Simulation summary

## tetragonal Tl2TeBr6 (No. 128)
r2SCAN+rVV10 results
formation enthalpy: -0.68 eV/atom

## monoclinic K3Tl2GaBr6 (No. 12)
r2SCAN+rVV10 shifted to the HSE06 gap results
static refractive index n(0): 1.90
high-frequency dielectric constant ε∞: 3.61
refractive index n (λ = 589 nm): 1.96
zero-frequency electronic birefringence Δn(0): 0.004
birefringence value (Δn) at λ = 589 nm: 0.005
Abbe number Vd: 20

## Sr2NiPt3Sb4 (P-4m2)
DFT (r2SCAN) results
formation enthalpy: -0.77 eV/atom

## hexagonal IrPtZn4Ge2 (No. 187)
DFT (r2SCAN) results
worst-axis ρ0λ: 137 ×10⁻¹⁶ Ω m²

## monoclinic V15WP64 (No. 5)
DFT (r2SCAN) results
largest atomic magnetic moment: 1.71 μ_B
μ0M: 0.01 T

## Ti2VCN2 (I4/mmm)
optB88-vdW results
formation enthalpy: -1.53 eV/atom

## orthorhombic SrRh2Ga2 (No. 70), free holes
r2SCAN + spin-orbit coupling results
remark: The undoped crystal's own electrons and holes change the coefficient by 10 μV/K or more up to 10¹⁹ per cm³ at 300 K, up to 10²⁰ at 600 K and up to 10²¹ at 900 K, and the second set's often at heavier doping and lower temperature too. Those values, of which some even have their sign reversed, hang on the gap, and on giving electrons and holes the same relaxation time. HSE06 gives these bands a gap of 0.05 eV
peak thermoelectric power factor per relaxation time at 300 K for a thermopower magnitude of 100 μV/K or more: 39 ×10¹⁰ W/(m K² s)

## orthorhombic Cu3Ag3Zn2 (No. 38)
DFT (r2SCAN) results
ε2 at 0.5 eV excluding the intraband (Drude) term: 35
ε2 at 0.75 eV excluding the intraband (Drude) term: 17
ε2 at 1 eV excluding the intraband (Drude) term: 30
ε2 at 1.25 eV excluding the intraband (Drude) term: 28
ε2 at 1.5 eV excluding the intraband (Drude) term: 11
ε2 at 2 eV excluding the intraband (Drude) term: 4.7

## Hf(CN2)2 (Pbcn), holes
HSE06 + spin-orbit coupling results
(PF/τ)_max (600 K): 21 ×10¹⁰ W/(m K² s)
(PF/τ)_max (900 K): 28 ×10¹⁰ W/(m K² s)

## tetragonal CrPt6Cu (No. 123)
DFT (r2SCAN) results
net magnetic moment μ: 0.00 μ_B/atom

## rhombohedral SiCl3 (No. 148)
DFT-LDA results
volume: 23.8 Å³/atom

## orthorhombic LaGa2 (No. 65), Y replacing La (YLa), under -2.4% of biaxial strain in the (11-20) plane, 25% Y
MS2 results
near-Fermi-level density of states (DOS, window half-width ≈ 0.4 eV): 0.529 states/eV per atom

## trigonal InSnS3 (No. 162)
r2SCAN+rVV10 results
energy above the convex hull: 156 meV per atom
E_coh: 3.56 eV/atom
mass per unit volume: 4.46 g/cm3
ΔEf with SOC: -0.490 eV/atom

## tetragonal LaNi2P2 (No. 129)
DFT (r2SCAN) results
worst-axis ρ0λ: 40.0 ×10⁻¹⁶ Ω m²

## PbHfO3 (P21/m), (010) surface, 10.3 Å film
DFT (r2SCAN) results
VBM depth below vacuum: 5.32 eV

## rhombohedral ZnSnAsP (No. 160)
r2SCAN + spin-orbit coupling results
remark: The undoped crystal's own electrons and holes change the coefficient by 10 μV/K or more up to 10¹⁹ per cm³ at 600 K and up to 10¹⁹ at 900 K, and the second set's often at heavier doping and lower temperature too. Those values, of which some even have their sign reversed, hang on the gap, and on giving electrons and holes the same relaxation time. r2SCAN usually makes a gap too narrow. HSE06 gives these bands a gap of 0.57 eV
intrinsic S at 300 K: -235 uV/K
intrinsic S at 600 K: -143 uV/K
intrinsic S at 900 K: -132 uV/K